Within r²SCAN, C3Mg2MnN6 [C2/m, monoclinic] is found to have a unit cell volume of 265.4 Å³ and a number of atoms in the cell of 24. Si [Ia-3] was studied in r²SCAN, where its cell volume V equals 293.8 Å³, its number of atoms in the cell equals 16 and its volume per atom equals 18.36 Å³. Within rVV10, gray As is found to have a cell volume V (hexagonal axes, 6 atoms) of 143.0 Å³. Hf5TiN6 [C2/m] was studied in MACE-MPA-0 (machine-learned potential), where its unit cell volume (Z = 2) equals 273.0 Å³ and its volume per atom equals 11.37 Å³. Within r²SCAN, IrSbTh [P63mc, hexagonal] is found to have a unit-cell volume (6 atoms) of 144.8 Å³. Within r²SCAN, O7SiV2 [P63/m, hexagonal] is found to have a cell volume V of 293.6 Å³ and a number of atoms in the cell of 20. Within r²SCAN+rVV10, Ag2S3Te [Cc, monoclinic] is found to have a unit cell volume (24 atoms) of 552.7 Å³. Within r²SCAN, Ag3GaLa [Cm, monoclinic] is found to have a conventional cell volume of 215.9 Å³, a number of formula units Z of 2 and a volume per atom of 21.59 Å³.